| Formula | Symmetry | Method | Remark | Result |
|---|---|---|---|---|
| AuCa6N3Br2 | P-3m1 | r2SCAN | - | energy above the convex hull 7 meV per atom; cohesive energy per atom 4.14 eV/atom; crystal density 4.36 g/cm^3; formation energy E_f calculated with spin–orbit coupling (SOC) -1.384 eV/atom |
| AlMoNbTi | P4mm | r2SCAN | - | L* (CIELAB colour) 82; a* value -3; CIELAB b* 3; chroma in the CIE L*a*b* colour space 4 |
| Y2TiNbGe2 | P-4m2 | LAK | doubtful: it includes the strain energy of another functional's geometry | ΔH_f -0.7 eV/atom |
| P63mc AlN(11-20) on I4/mmm CsAuCl3(001) | - | r²SCAN+rVV10 with HSE06 band edges | - | hole barrier from AlN into CsAuCl3 -0.354 eV; electron barrier from CsAuCl3 into AlN 4.45 eV |